Computed values

| Compound | Space group | Method | C<sub>abs</sub>/V of a small sphere in water (400–700 nm) [μm²/μm³] | C<sub>abs</sub>/V of a small sphere in water (700–1350 nm) [μm²/μm³] |
|---|---|---|---|---|
| hexagonal Y<sub>3</sub>RhIr<sub>2</sub>Sn<sub>3</sub> | P-62m, no. 189 | r²SCAN | 12 | 6.2 |
| tetragonal CaAu<sub>3</sub>Ge | I4mm, no. 107 | r²SCAN | 24 | 6.3 |
| ScNiIn | P-62m | r²SCAN | 15 | 5.5 |
| tetragonal CaMg<sub>8</sub> | I4/mmm, no. 139 | r²SCAN | 9.1 | 1.6 |
| orthorhombic LiCa<sub>2</sub>Ge<sub>3</sub> | Pnnm, no. 58 | r²SCAN | 10 | 7.2 |
| tetragonal TbPt2Ge2 | P4/nmm | r²SCAN | 21 | 6.5 |
| orthorhombic TiRuRhPt | Pmmm, no. 47 | r²SCAN | 6.6 | 3.2 |
| rhombohedral SrCa<sub>2</sub>Pd<sub>6</sub>PtB<sub>2</sub> | R-3m, no. 166 | r²SCAN | 22 | 4.8 |